Computed values

δ-tungsten mononitride [P-6m2] by LDA -> unit cell volume 19.91 Å³, number of atoms in the cell 2
boron phosphide (BP) [P6_3/mmc] by GFN1-xTB (tight binding) (remark: doubtful: it relaxed to a cell whose proportions differ from the given one's by over 8%) -> unit cell volume (Z = 2) 42.64 Å³
Al3NbHf4 [P4/mmm] by r²SCAN -> unit cell volume (8 atoms) 151.7 Å³
Cd4HgTe5 [Cm] by PBEsol -> unit cell volume 684.5 Å³, number of atoms in the cell 20
Ti4Ca3BaO12 [P4/mmm] by r2SCANh -> unit cell volume 233.4 Å³, number of atoms in the cell 20
Sn2SiO4 [Cmcm] by r2SCAN+rVV10 -> unit cell volume 475.4 Å³, number of formula units Z 4, volume per atom 16.98 Å³
CdCuAgSiTe4 [I-4] by r2SCAN+rVV10 -> unit cell volume (16 atoms) 466.7 Å³
RhPtCoRu [P4mm] by PBEsol -> unit cell volume (Z = 1) 52.33 Å³, volume per atom 13.08 Å³
ZnHgMg2S4 [I-42m] by r2SCAN+rVV10 -> unit cell volume (16 atoms) 356.5 Å³, volume per atom 22.28 Å³
Rb2ZrClI5 [I4mm] by LDA -> unit cell volume (18 atoms) 667.6 Å³
Mo6V4TiZr [C2/m] by PET-OMat-S (machine-learned potential) -> unit cell volume 368.9 Å³, number of formula units Z 2
W2SnP [P4mm] by PET-OMAD-S (machine-learned potential) -> unit cell volume (Z = 1) 65.84 Å³, volume per atom 16.46 Å³
SiGe [R-3m] by PBEsol -> unit cell volume (hexagonal axes, 12 atoms) 255.8 Å³, volume per atom 21.32 Å³
CdAg2GeS4 [Pna2_1] by r2SCANh -> unit cell volume 737.0 Å³, number of formula units Z 4, volume per atom 23.03 Å³
V5Hf [Cmmm] by HSE12s -> unit cell volume (12 atoms) 175.8 Å³
Ti2Hf4SiGeO16 [Pmmm] by AM05 -> unit cell volume 262.9 Å³, number of atoms in the cell 24
CuMoNbTi [F-43m] by PET-MAD-S 1.6 (machine-learned potential) -> unit cell volume 245.7 Å³, number of atoms in the cell 16
Ta2TiCN2 [P-3m1] by HSE06 -> unit cell volume (Z = 1) 61.93 Å³, volume per atom 10.32 Å³
Ga6AuAgTi8 [I4/mmm] by MACE-MPA-0 (machine-learned potential) -> unit cell volume (Z = 2) 514.6 Å³, volume per atom 16.08 Å³
Pa3LuN4 [R-3m] by r²SCAN -> unit cell volume (hexagonal axes, 24 atoms) 351.4 Å³
PbCl2 [Fm-3m] by PBE -> unit cell volume (Z = 4) 351.7 Å³
ScBi2LaO6 [P2_1] by r2SCAN+rVV10 -> unit cell volume 883.2 Å³, number of formula units Z 6
Rh6WTa [P4/mmm] by PBE -> unit cell volume (8 atoms) 117.1 Å³
Sc11Ga20WO48 [P1] by r²SCAN -> unit cell volume (80 atoms) 856.8 Å³
Bi3SbS3 [P2_1/m] by PBEsol -> unit cell volume (14 atoms) 417.4 Å³
CrNiMg5LiO8 [Immm] by r2SCAN+rVV10 -> unit cell volume (Z = 2) 286.7 Å³
CrMnF5 [C2/c] by r2SCAN+U -> unit cell volume 362.0 Å³, number of atoms in the cell 28
WTa7Si16 [P3_121] by PBEsol -> unit cell volume 1020 Å³, number of formula units Z 3, volume per atom 14.17 Å³
Ga2Na2Se3Te [P3m1] by LDA -> unit cell volume 432.1 Å³, number of formula units Z 2
Ta3Hf5Sc2C10 [R-3m] by r²SCAN -> unit cell volume (hexagonal axes, 60 atoms) 721.2 Å³
MnNiTl2O6 [P2_1/m] by r2SCAN+U -> unit cell volume (Z = 2) 220.2 Å³
TaHf2N2 [R-3m] by HSE06 -> unit cell volume (hexagonal axes) 200.1 Å³, number of formula units Z 3